{"formula": "tetragonal Rb₂UO₄", "sg": "I4/mmm", "xc": "r2SCAN+rVV10", "shear modulus [GPa]": 27, "Young modulus [GPa]": 70}
{"formula": "Mg(ClO2)2", "sg": "P21/c", "xc": "r2SCAN, of the electrons alone", "birefringence": 0.253, "refractive index n": 1.668}
{"formula": "monoclinic PaMnSi₂", "sg": "C2/m", "xc": "r²SCAN", "enthalpy of formation [eV/atom]": -0.48}
{"formula": "cubic Ba₃SrTe₄", "sg": "Pm3̄m", "xc": "LDA", "BaTe–SrTe mixing energy (Fm3̄m endmembers as reference) [meV atom⁻¹]": 17.93}